DFT results

6H-CdI₂ in P3̄m1, #164
functional: r2SCAN+rVV10
shear modulus of elasticity: 9.5 GPa
Young's modulus of elasticity: 24.3 GPa
Poisson's ratio σ: 0.28
ρ: 5.64 g/cm^3
bulk modulus B: 17.2 GPa
universal anisotropy index (5G_V/G_R + K_V/K_R − 6): 1.2
experiment: CdI2 (CdI2 type, P-3m1): shear modulus = 8.51 GPa (298 K, Hill average of single-crystal elastic constants, Brillouin scattering), Poisson's ratio = 0.305 (298 K, Hill average from single-crystal constants, Brillouin scattering); CdI2 (phase not stated): bulk modulus = 17.4 GPa; CdI2 (α): density = 5.67 g/cm³

YHf₈Al₃ in P4/mmm, #123
functional: r²SCAN
shear modulus of elasticity: 59 GPa
Young's modulus of elasticity: 148 GPa

YPdGa₆ in P4/mmm, #123
functional: r²SCAN
number of electrons in occupied 4p states per Ga atom: 2.1
mean energy of the filled gallium 4p states measured from the Fermi level: -3.97 eV

C24H40O2 in P-1
functional: r2SCAN+rVV10
ratio of bulk modulus to shear modulus: 1.90
longitudinal sound velocity: 4.14 km s⁻¹
transverse wave speed c_T: 2.30 km s⁻¹
average sound velocity: 2.56 km s⁻¹
Θ_D: 387 K
lower limit of lattice thermal conductivity: 1.3 W/(m·K)

Na₂MgCl₄ in Cmmm, #65
functional: HSE06+BSE
exciton binding energy (lowest direct state): 0.891 eV
lowest optically allowed excitonic transition energy: 5.783 eV
n(589 nm) with excitonic effects: 1.727
experiment: Na2MgCl4 (Pbam): refractive index = 1.6 (at 589 nm, greatest principal value)

MoO₃/PtTe₂ bilayer
functional: HSE06 with r2SCAN's spin-orbit shift
remark: unreliable, as it has next to no gap
calculated E_g(bottom layer): 0.646 eV
calculated E_g(top layer): 3.04 eV

K₄Au₂BiSb in Amm2, #38
functional: r2SCAN+rVV10
number of electrons in occupied 3p states per K atom: 6.0
centre of gravity of the occupied K 3p states with respect to the top of the valence band: -14.77 eV
number of electrons in occupied 5d states per Au atom: 9.8
centre of gravity of the occupied Au 5d states with respect to the top of the valence band: -3.65 eV
number of electrons in occupied 6s states per Bi atom: 1.8
centre of gravity of the occupied Bi 6s states with respect to the top of the valence band: -10.20 eV

Cu2HgSnSeS3 in Cm, Er on Hg's site
functional: r2SCAN with HSE06 band edges
remark: 4f levels left out
(+1/0) donor level above the valence band: 0.61 eV
donor ionization energy (+1/0): 0.01 eV

KBe₂(BO₃)F₂ in R32, #155, p-type transport
functional: HSE06 + SOC
Seebeck coefficient (1e+18 cm⁻³ doping, 600 K): 784 uV/K
Seebeck coefficient (1e+19 cm⁻³ doping, 600 K): 585 uV/K
Seebeck coefficient (1e+20 cm⁻³ doping, 600 K): 387 uV/K
Seebeck coefficient (1e+21 cm⁻³ doping, 600 K): 190 uV/K

Ti₃Mo₃Ga₂ in R32, #155
functional: r²SCAN
Curie temperature: 30 K
MFA critical temperature T_c: 38 K
paramagnetic Curie temperature θ_p: 38 K
magnon bandwidth: 167 meV

SrCoNiP₂ in C2, #5
functional: r²SCAN
ρ: 5.330 g/cm^3
average nearest-neighbor distance ⟨d_NN⟩: 2.400 Å
a-axis length: 5.420 Å
b-axis lattice constant: 16.14 Å
lattice parameter c: 6.318 Å
β angle of the conventional unit cell: 115.4 °

YMn2ScO6 in P31m
functional: r²SCAN
remark: the magnetic order is undecided
net magnetization: 0.27 μ_B/atom

Cr(110)/C-ended ζ-Fe2N-structured W₂C(110) interface
functional: r2SCAN+rVV10
work of separation: 3.73 J m-2
work of adhesion (limited to the metal's work of cohesion): 3.73 J m-2
film–substrate separation: 1.50 Å

BaO₃ in Aea2, #41, (010)-oriented surface, 7.1 Å thick film
functional: HSEsol+SOC
surface electron affinity χ: 0.87 eV

chalcopyrite ZnGeAs₂
functional: HSE06
net magnetization: 0.00 μ_B/atom

AgIr₂S₄ in Fd3̄m, #227
functional: r²SCAN
bulk elastic modulus: 115 GPa

Pt₂Ga in Pnma, #62, (210)-oriented surface
functional: RPBE
hydrogen adsorption energy calculated with the RPBE functional: -0.37 eV
RPBE-calculated adsorption energy E_ads for CH₃: 0.62 eV
RPBE adsorption energy difference ΔE_H − ΔE_CH₃: -1.00 eV

NaMgGa(SO₄)₃ in R3c, #161
functional: r²SCAN
volume: 12.5 Å³/atom

Cs₂TaI₄Br₂ in C2/m, #12
functional: r2SCAN+rVV10
Néel temperature: 15 K
MFA critical temperature T_c: 27 K
paramagnetic Curie temperature θ_p: -26 K
magnon bandwidth: 14 meV

TiV₂Al in P4/mmm, #123
functional: r²SCAN
max. atomic-sphere spin moment m_s: 1.44 μ_B
average spin splitting in the highest 1 eV of occupied states: 0.253 eV
average spin splitting in the lowest 1 eV of unoccupied states: 0.26 eV
maximal spin polarization P of the charge current: 10 %

Ti₆PdIn in Pm3̄, #200
functional: r²SCAN
mean Bader charge on titanium atoms: 0.68 e
mean Bader charge on palladium atoms: -2.36 e
mean Bader charge on indium atoms: -1.70 e

NiSO4 in P21/m, at 600 K
functional: r2SCAN+U+rVV10
frequency at which the normalised accumulated lattice thermal conductivity for 100 nm crystallites reaches 50%: 79 cm⁻¹
frequency at which the normalised accumulated lattice thermal conductivity for 100 nm crystallites reaches 90%: 245 cm⁻¹

Hf4NiPd7Pb4 in P-43m
functional: GGA-PBEsol
density of states N(E) averaged over approximately E_F ± 0.4 eV: 0.450 states/eV per atom

RbFeCrF₆ in C2, #5
functional: HSE06
largest absolute integrated magnetization in any Fe atomic sphere: 3.51 μ_B
largest absolute integrated magnetization in any Cr atomic sphere: 2.43 μ_B